First-principles data

With GGA-PBEsol, we obtain for MoNb₆Pd in Fmmm, orthorhombic a conventional cell volume (32 atoms) of 539.6 Å³ and a volume per atom of 16.86 Å³.
With MACE-MPA-0 (machine-learned potential), we obtain for CoRh in C2/m, monoclinic a conventional cell volume (Z = 4) of 103.0 Å³ and a volume per atom of 12.87 Å³.
Calculations on As₃Ga₅Sb₂ in Imm2, orthorhombic with r²SCAN yield a conventional cell volume of 501.3 Å³ and a number of formula units Z of 2.
Calculations on BaF₆IrLi in P312, trigonal with r²SCAN yield a conventional cell volume (9 atoms) of 139.3 Å³.